First-principles data

With HSE06+D3, we obtain for ZnBePo₂ (I4̄2d, tetragonal) a net magnetic moment μ of 0.00 μB/atom.

With r²SCAN, we obtain for Al₄PdSi (R3̄m, rhombohedral) a CIELAB lightness L* of 78, an a* value of 3, a b* of -7 and a C*_ab of 8.

Calculations on Ge7Si25 (P1) with HSE06 + SOC yield a relaxation-time-normalized electrical conductivity of the undoped crystal along its most conductive axis at 600 K of 0.00042 ×10¹⁸ per Ω m s, a relaxation-time-normalized electrical conductivity of the undoped crystal along its most conductive axis at 900 K of 0.024 ×10¹⁸ per Ω m s, an undoped conductivity-to-relaxation-time ratio in the second most conductive principal direction at 600 K of 0.00041 ×10¹⁸ per Ω m s, an undoped conductivity-to-relaxation-time ratio in the second most conductive principal direction at 900 K of 0.024 ×10¹⁸ per Ω m s, a σ/τ (no doping, third principal direction, T = 600 K) of 0.00037 ×10¹⁸ per Ω m s and a σ/τ (no doping, third principal direction, T = 900 K) of 0.022 ×10¹⁸ per Ω m s.

Calculations on Ta₃HfN₆ (P2₁/m, monoclinic) with PBEsol+DMFT at 600 K, paramagnetic yield a mass enhancement m*/m from DFT+DMFT of 1.05, an electronic specific heat coefficient γ per formula unit from dynamical mean-field theory of 5.5 mJ/(mol K²), a DMFT local moment μ_loc (instantaneous) of 1.445 μ_B, a long-lived local magnetic moment (DMFT) of 0.06 μ_B and a DMFT-calculated electronic gap of the paramagnet of 0.0 eV.

Calculations on NpTlCsF₆ (P312, trigonal) with r²SCAN+U yield a mean Bader atomic volume of cesium of 38.3 Å³, a mean Bader atomic volume of thallium of 32.2 Å³, a mean Bader atomic volume of neptunium of 17.0 Å³ and a mean Bader atomic volume of fluorine of 19.0 Å³.

With r²SCAN+U+rVV10, we obtain for TiTl₂Cl₅ (Pmmm, orthorhombic) a mean atomic volume of 28.9 Å3/atom.

With r²SCAN + SOC, we obtain for valence-band holes in Ta₄SrO₁₁ (P6₃22, hexagonal) a Seebeck coefficient α for a doping density of 1e+18/cm³ at 300 K of 578 μV K⁻¹, a Seebeck coefficient α for a doping density of 1e+19/cm³ at 300 K of 382 μV K⁻¹, a Seebeck coefficient α for a doping density of 1e+20/cm³ at 300 K of 211 μV K⁻¹ and a Seebeck coefficient α for a doping density of 1e+21/cm³ at 300 K of 118 μV K⁻¹.

Calculations on NpU₂Rb₃S₆ (C2/m, monoclinic) with r²SCAN+rVV10 yield a plasma frequency of 0.69 eV, a square root of the mean-square Fermi velocity of 2.28 ×10⁵ m/s, a bulk resistivity × electron mean free path of 283 ×10⁻¹⁶ Ω m², a lowest free-carrier plasma energy of 0.30 eV, an ω_p,max of 0.83 eV and a ρλ product along the best axis of 194 ×10⁻¹⁶ Ω m².

Calculations on Mn₂₃Ti₆ (Fm3̄m, cubic) with r²SCAN yield a crystallographic density D_x of 6.18 g/cm³, a cohesive energy (E_coh) of 3.54 eV atom⁻¹ and a density of states at the Fermi energy of 0.94 per eV per atom.

With HSE06 + SOC, we obtain for valence-band holes in huntite (CaMg₃C₄O₁₂) (remark: The holes are so heavy that they may hop rather than move in bands, which the calculation assumes) a Seebeck coefficient α for a doping density of 1e+18/cm³ at 900 K of 875 μV K⁻¹, a Seebeck coefficient α for a doping density of 1e+19/cm³ at 900 K of 679 μV K⁻¹, a Seebeck coefficient α for a doping density of 1e+20/cm³ at 900 K of 481 μV K⁻¹ and a Seebeck coefficient α for a doping density of 1e+21/cm³ at 900 K of 289 μV K⁻¹.

With r²SCAN, we obtain for RhCo (P4/mmm, tetragonal) a J_s of 1.39 T and a degree of spin polarisation at the Fermi energy of -54 %.

With r²SCAN, we obtain for InPt₃Mg₂ (P3̄m1, trigonal) a magnitude of the In quadrupole coupling constant of 33.7 MHz and a highest In NQR frequency of 5.62 MHz.